PBE+U predicts that NiCa2Si2O7 [P-421m, No. 113] (remark: another spin order may be lower) has a magnetic moment of 2.00 μB per formula unit.

AM05 gives Hg3Ru9BC2 [P-3m1, No. 164] a magnetic moment of 0.00 μB per formula unit.

PBE+U predicts that MnLi6B4O10 [P-1, No. 2] (remark: another spin order may be lower) has a magnetic moment of 5.00 μB per formula unit.

r²SCAN gives ScH2Br [Pca21] a magnetic moment of 0.00 μB per formula unit.

r²SCAN predicts that PdPS (palladium phosphide sulfide) [Cmc21, No. 36] has a magnetic moment of 0.00 μB per formula unit.

r2SCAN+rVV10 gives RuFeCa2B2 [P-4m2, No. 115] a magnetic moment of 1.99 μB per formula unit.

HSE06 gives ZrNbO3N [P21/c] a magnetic moment of 0.00 μB per formula unit.

PBEsol predicts that MgCo3Mn6O16 [P3m1] (remark: not the ground state; doubtful) has a magnetic moment of 27.00 μB per formula unit.